DFT results

HfIn2Al (space group I-4m2); LDA; unit cell volume: 156.0 Å³; number of atoms in the cell: 8
Al₄Sb₃As (space group P4̄3m); rSCAN; unit cell volume (8 atoms): 222.1 Å³; volume per atom: 27.76 Å³
BaSrCl₄ (space group R3̄m); r2SCAN+D3(BJ)-ATM; unit cell volume (hexagonal axes, 18 atoms): 545.4 Å³
Sr₃Sc₂O₇ (space group I4/mmm); optPBE-vdW; cell volume (Z = 2): 357.1 Å³
CaPbSn2TeS3 (space group C2/m); MACE-MPA-0 (machine-learned potential); cell volume V: 892.9 Å³; number of atoms in the cell: 32; volume per atom: 27.90 Å³
DyCrTeO₆ (space group P3̄1c); r2SCAN+U; unit cell volume (Z = 2): 220.5 Å³
TiZrBi (space group I4/mmm); HSE06; unit cell volume: 264.3 Å³; number of atoms in the cell: 12
CaRhPt (space group Imma); r2SCAN; unit cell volume: 216.6 Å³; number of atoms in the cell: 12
KLiCd₂As₂ (space group P3̄m1); r2SCAN; cell volume V: 145.3 Å³; number of atoms in the cell: 6; volume per atom: 24.22 Å³
SrLaIr₂Ge₄ (space group Amm2); r2SCAN; cell volume V (Z = 2): 337.0 Å³
La₃AlO (space group Pm3̄m); r2SCAN; unit-cell volume (Z = 1): 127.9 Å³
Ba₄SmSbS₄ (space group I4/m); r2SCAN+rVV10; cell volume: 650.4 Å³; number of formula units Z: 2
FeCo3 (space group Pmm2); CHGNet 0.3.0 (machine-learned potential); unit-cell volume (4 atoms): 43.69 Å³
KLiAgBr₃ (space group P2₁/m); r2SCAN+rVV10; volume of the conventional unit cell: 325.0 Å³; number of atoms in the cell: 12; volume per atom: 27.08 Å³
Nb₂Si₃C₃Sn₂ (space group R3m); r2SCAN; unit cell volume (hexagonal axes, Z = 3): 466.7 Å³
Sn6GeSi5 (space group P3m1); PET-MAD-S 1.6 (machine-learned potential); unit cell volume (Z = 1): 330.8 Å³
half-Heusler ZrCoSb (space group F4̄3m); PBE; volume of the conventional unit cell (Z = 4): 226.4 Å³; volume per atom: 18.86 Å³
NbS₂ (space group R3̄m); r2SCAN+D3(BJ); unit cell volume (hexagonal axes): 178.4 Å³; number of formula units Z: 3
BaCaTe₂ (space group P4/mmm); vdW-DF3-opt1; unit cell volume: 148.5 Å³; number of formula units Z: 1
Sc₂InBN₄ (space group R3m); r2SCAN; unit cell volume (hexagonal axes): 245.4 Å³; number of formula units Z: 3
MnRuIrBe (space group P4mm); r2SCANh; volume of the unit cell: 48.92 Å³; number of atoms in the cell: 4
BaMnCrO₆ (space group P2₁/m); r2SCAN+U; unit-cell volume (72 atoms): 1094 Å³
Mo₂IrB₂ (space group Immm); r2SCAN; unit-cell volume: 112.7 Å³; number of atoms in the cell: 10
Li₄CuCl₅ (space group P2/m); r2SCAN; volume of the unit cell (Z = 2): 346.6 Å³; volume per atom: 17.33 Å³